Simulation summary

Formula & Space group & Case & Method & Remark & Workfunction [eV] \\
\hline
Ti2NbCN2 & I4mm, No. 107 & (1 1 0) slab, 10.7 Å slab & WC & - & 3.10 \\
Hf2Si & Fddd & (100) surface & r²SCAN & - & 4.14 \\
ThNi2Al & P63/mmc & (10-13) surface, no spin & r²SCAN & - & 3.40 \\
CaPt3Ga2 & P6/mmm, No. 191 & (10-10) slab, terminated by CaPt over Ga & r²SCAN & - & 4.00 \\
MgPd3Cu2 & - & (10-10) film, t_film ≈ 7 Å, surface ∥ parent {211}_cubic, outermost Cu → Ag & GGA-PBEsol & - & 4.65 \\
Nb4Pd5 & I4/mmm & (100) surface & r²SCAN & - & 4.24 \\
TaRh6Pt5 & Cmmm & (010) surface, 11.6 Å film & DFT-LDA & - & 5.30 \\
Ir2Co2NiAl5 & - & (110) film, t_film ≈ 8 Å, surface ∥ parent {101}_tet, Si replacing the outermost Al & DFT-LDA & - & 4.63 \\
SrAlSi & P-6m2, No. 187 & (10-10) slab, terminated by half a layer of Sr over Si & r²SCAN & - & 2.67 \\
V3CrIr4 & Cmmm, No. 65 & (2 2 1) slab & r²SCAN & - & 4.67 \\
Hf5CN4 & I4/mmm & (001) surface, 11.3 Å film & GGA-PBEsol & - & 2.19 \\
YRuIn5 & P4/mmm & (112) surface & r²SCAN & - & 4.16 \\
FeBi2 & I4/mcm & (101) surface, 8.7 Å film & HSE & doubtful & 3.90 \\
CaScMg6 & P-6m2, No. 187 & (10-10) slab, terminated by 2 Mg over CaMg & r²SCAN & - & 3.63 \\
C14 Laves phase TiFe2 & P6_3/mmc, No. 194 & (10-11) slab, terminated by TiFe over Fe & r²SCAN & - & 3.96 \\
YSc2Cu & - & (110) film, ~8 Å thick, indexed on the ordered crystal's axes, outermost Sc replaced by Hf & optB88-vdW & doubtful & 3.25 \\
Ti3PtGa2 & P4/mmm, No. 123 & (1 0 0) slab, terminated by PtGa2 over 3 Ti & r²SCAN & - & 4.75 \\
Ag3BiCl7 & Cm, No. 8 & (0 1 0) slab & r²SCAN+rVV10 & - & 6.59 \\
Er2RuIr & Fm-3m, No. 225 & (3 3 1) slab & r²SCAN & - & 3.59 \\
YFe2B2 & I4/mmm & (001) surface, ending in Y over B & r²SCAN & - & 3.28 \\
CuTi2S4 & R-3m, No. 166 & (0001) slab, terminated by half a layer of Ti over Cu and 3 S & r²SCAN & - & 4.32 \\
LaB2C2 & P4/mbm, No. 127 & (0 0 1) slab, terminated by B2C2 over La & r²SCAN & - & 5.79 \\
Sc2GaAs & Cmcm, No. 63 & (1 0 1) slab & r²SCAN & - & 4.00 \\
Nb3P & I-4, No. 82 & (1 0 1) slab, terminated by P over Nb & r²SCAN & - & 4.19 \\